DFT results

With hybrid DFT (HSE06), we obtain for Zr2AlC MAX phase (P63/mmc) a unit cell volume of 137.8 Å³, a number of formula units Z of 2 and a volume per atom of 17.23 Å³.

With DFT (r2SCAN), we obtain for cubic intermetallic HfTaNbIr (F-43m) a unit cell volume (Z = 4) of 276.0 Å³ and a volume per atom of 17.25 Å³.

With MS1, we obtain for monoclinic intermetallic Ti2TaAl3 (P2/m) a unit cell volume (Z = 1) of 97.59 Å³.

With DFT (r2SCAN), we obtain for rhombohedral titanium cobalt silicide (Ti2Co3Si) (R-3m) a unit cell volume (hexagonal axes, 18 atoms) of 217.3 Å³.

With PBEsol+D3, we obtain for Ca2CdZn3Te6 (P3m1) a unit cell volume of 385.3 Å³, a number of atoms in the cell of 12 and a volume per atom of 32.11 Å³.

Calculations on rhombohedral CaZn3Se3Te (R3m) with vdW-DF3-opt2 yield a unit cell volume (hexagonal axes) of 647.6 Å³, a number of formula units Z of 3 and a volume per atom of 26.98 Å³.

With rSCAN, we obtain for tetragonal intermetallic MgZrRuRh (P4mm) a unit cell volume of 64.54 Å³ and a number of formula units Z of 1.

With DFT (PBEsol), we obtain for tetragonal indium gallium nitride (In2GaN3) (I4/mmm) a unit cell volume of 140.0 Å³ and a number of formula units Z of 2.

Calculations on tetragonal indium gallium aluminum arsenide (InGa2AlAs4) (P-42m) with DFT (PBEsol) yield a unit cell volume of 192.2 Å³, a number of formula units Z of 1 and a volume per atom of 24.02 Å³.

With r2SCAN+rVV10, we obtain for hexagonal barium nickel titanium oxide (Ba2NiTiO5) (P63/mmc) a unit cell volume (36 atoms) of 574.9 Å³ and a volume per atom of 15.97 Å³.

Calculations on SrCa2Zn (P4/mmm) with r2SCAN+rVV10 yield a unit cell volume of 142.4 Å³ and a number of formula units Z of 1.

With DFT (r2SCAN), we obtain for tetragonal CsRbCa2AsSb (P4mm) a unit cell volume of 235.9 Å³ and a number of formula units Z of 1.

Calculations on rhombohedral aluminum gallium oxide (Al3GaO6) (R32) with DFT (PBEsol) yield a unit cell volume (hexagonal axes) of 532.0 Å³ and a number of formula units Z of 6.

Calculations on monoclinic HfZr7C5N3 (Cm) with DFT (r2SCAN) yield a unit cell volume (Z = 2) of 404.1 Å³.

With DFT (r2SCAN), we obtain for tetragonal barium ruthenium phosphide (BaRuP) (P4/nmm) a unit cell volume of 164.7 Å³ and a number of formula units Z of 2.

With DFT (r2SCAN), we obtain for tetragonal palladium indium germanide (Pd5InGe) (P4/mmm) a unit cell volume of 112.8 Å³ and a number of atoms in the cell of 7.